Simulation summary

## cubic MoSCl (No. 216)
r²SCAN+rVV10 results
magnetic moment: 0.00 μB/formula unit

## Sn2SeBr2 (Pmn21)
r²SCAN+rVV10 results
total spin moment per formula unit: 0.00 μB

## tetragonal MgRuO4 (No. 88)
PBEsol results
remark: another spin order may be lower
total spin moment: 1.04 μB per formula unit

## monoclinic Zr3BN5 (No. 11)
r2SCAN results
total moment μ_tot: 0.00 μB per formula unit

## cubic Lu2SnS4 (No. 227)
r²SCAN+rVV10 results
magnetic moment: 0.00 μB/formula unit

## cubic TmAu2Cd (No. 225)
r2SCAN results
remark: 4f moments left out
total spin moment per formula unit: 0.00 μB

## monoclinic KCuNiSe3 (No. 11)
r2SCAN results
magnetic moment: 0.23 μB/formula unit

## NbFeNiIn (Imm2)
PBEsol results
remark: another spin order may be lower
net moment: 1.69 μB/formula unit